{"compound": "melt-quenched amorphous Ga7Se93", "method": "r2SCAN+rVV10", "remark": "a learned potential made the glass; its conductivities tend to be high", "minimum thermal conductivity at room temperature (Cahill-Pohl model) [W/m·K]": 0.24, "Cahill–Pohl κ_min(T → ∞) [W/m·K]": 0.24, "longitudinal sound speed c_L [km/s]": 2.05, "transverse sound velocity v_t [km/s]": 1.10}